## pinchite (Hg5O4Cl2), (130) slab, Cl termination above HgO2
r²SCAN results
theoretical surface bandgap E_g: 0.59 eV

## LiBa2Cu3O6 in Fmmm, (111) surface, ending in O over LiCu2O3
r²SCAN results
theoretical surface bandgap E_g: 0.25 eV